Computed values

We ran PBEsol+DMFT on Fe3 Rh5 in P4/mmm and found that its Sommerfeld parameter γ is 102.96 mJ/(mol K²).